Calculated properties

Within DFT-r2SCAN, CeB4 in #127 is found to have a total spin moment of 0.2 μB/formula unit.
CPN3 in #167 was studied in r2SCAN+rVV10, where its total spin moment equals 0.00 μB/formula unit.
GeP2H2 in Fdd2 was studied in DFT-r2SCAN, where its total spin moment equals 0.00 μB/formula unit.
Cr7Sn in #139 was studied in DFT-PBEsol (remark: doubtful; another spin order may be lower), where its total spin moment equals 1.82 μB/formula unit.
Na2O2 in P-62m was studied in DFT-r2SCAN, where its total spin moment equals 0.00 μB/formula unit.
CsZnBr3 in #160 was studied in DFT-r2SCAN, where its total spin moment equals 0.00 μB/formula unit.
Sc2PdPb in Fm-3m was studied in DFT-PBE, where its total spin moment equals 0.00 μB/formula unit.
Within r2SCAN+rVV10, HgOsBr6 in #15 is found to have a total spin moment of 0.00 μB/formula unit.
Nb4Co7Ge6 in #229 was studied in LAK (remark: another spin order may be lower), where its total spin moment equals 10.29 μB/formula unit.
HfTiNi6 in #194 was studied in DFT-r2SCAN, where its total spin moment equals 0.00 μB/formula unit.
Within r2SCAN+rVV10, Hf3BSe2 in #194 is found to have a total spin moment of 0.00 μB/formula unit.
LiSr4Si4N8F in #104 was studied in DFT-r2SCAN, where its total spin moment equals 0.00 μB/formula unit.
Within DFT-PBE, LaTi2Be9 in #166 is found to have a total spin moment of 2.11 μB/formula unit.
Within r2SCANh, TiBO3 in C2/c is found to have a total spin moment of 1.0 μB/formula unit.
Within optB86b-vdW+SOC, NpOs2Si2 in #139 is found to have a total spin moment of 2.52 μB/formula unit.
FrRuF6 in R-3 was studied in SCAN+rVV10 (remark: doubtful; another spin order may be lower), where its total spin moment equals 3.00 μB/formula unit.